{"formula": "Li3TaS4", "sg": "Pmmm", "xc": "PBE", "density [g/cc]": 3.87, "formation energy with respect to competing phases [meV per atom]": 120, "crystal binding energy relative to isolated atoms [eV/atom]": 4.23, "DOS at EF [per eV per atom]": 0.28}
{"formula": "LuSF", "sg": "No. 62", "xc": "r²SCAN", "density [g/cc]": 7.85, "crystal binding energy relative to isolated atoms [eV/atom]": 5.94, "experiment": "LuSF (hexagonal β, P63/mmc): density = 6.73 g/cm³ (X-ray density)"}
{"formula": "PbCdIn2Te4", "sg": "No. 160", "xc": "r2SCAN+rVV10", "density [g/cc]": 6.75, "formation energy with respect to competing phases [meV per atom]": 79, "crystal binding energy relative to isolated atoms [eV/atom]": 2.86, "DOS at EF [per eV per atom]": 0.26}
{"formula": "MgPdSn", "sg": "Pnma", "xc": "r²SCAN", "density [g/cc]": 6.57, "formation energy with respect to competing phases [meV per atom]": 36, "crystal binding energy relative to isolated atoms [eV/atom]": 3.54, "DOS at EF [per eV per atom]": 0.31}